DFT results

Calculations on CoRh4 in I4/m with HSE06 (remark: another spin order may be lower) yield a total spin moment of 4.20 μB/formula unit. With r2SCAN+U, we obtain for BaCu3Mn4O12 in Im-3 a net moment of 0.00 μB/formula unit. Calculations on Sr2Pt7Al12 in P-6 with r²SCAN yield a net moment per formula unit of 0.00 μB. Calculations on KCuSe4 in P212121 with r²SCAN yield a total spin moment of 0.00 μB per formula unit. With r²SCAN, we obtain for Pt3Ag in R-3m a net moment of 0.00 μB/formula unit. With r²SCAN, we obtain for ZrFe4Si2 in Pnnm a net magnetic moment of 9.28 μB/formula unit. Calculations on Fe2PS3 in Pm with r²SCAN yield a net magnetic moment of 0.00 μB/formula unit. With r2SCANh, we obtain for Heusler Mn2VGa a total magnetic moment of 5.02 μB/formula unit. Calculations on La3Co2Sn7 in Cmmm with r²SCAN yield a magnetic moment per formula unit of 1.40 μB. Calculations on Tl2Cr2GeS6 in C2/m with r²SCAN yield a net magnetic moment of 0.00 μB per formula unit. With HSE12s, we obtain for VPb2Cl6 in C2/m (remark: another spin order may be lower) a total spin moment of 3.00 μB per formula unit. With r²SCAN, we obtain for Co2NiPtAl4 in R-3m a net moment of 2.43 μB/formula unit. With r2SCAN+rVV10, we obtain for MnNH·NH3 in P21/c a total magnetic moment of 0.00 μB/formula unit. With r2SCAN+rVV10, we obtain for Tl3GeTe3 in R-3 a total spin moment of 0.00 μB/formula unit. With r²SCAN, we obtain for NaZn(CO3)(OH) in Pc a magnetic moment of 0.00 μB/formula unit. Calculations on BaCu2O4 in P4/mnc with r2SCAN+U yield a net moment per formula unit of 0.00 μB. With r²SCAN, we obtain for lead aluminate (PbAl2O4) in Ama2 a magnetic moment per formula unit of 0.00 μB. Calculations on dimolybdenum nitride (Mo2N) in Pnnm with PBE yield a total magnetic moment per formula unit of 0.00 μ_B. With PBE+U, we obtain for MnIn2O4 in Fd-3m a magnetic moment per formula unit of 0.00 μB. With r²SCAN, we obtain for ErZnIn in P63mc (remark: 4f moments left out) a magnetic moment per formula unit of 0.00 μB. Calculations on NaLaSnSe4 in Ama2 with r2SCAN+rVV10 yield a magnetic moment of 0.00 μB per formula unit. Calculations on NaRh2B2 in P6222 with r²SCAN yield a magnetic moment per formula unit of 0.00 μB. With r²SCAN, we obtain for B2 CoGa a magnetic moment of 0.37 μB per formula unit. With r²SCAN, we obtain for NbMo3B4 in Amm2 a magnetic moment of 0.00 μB per formula unit.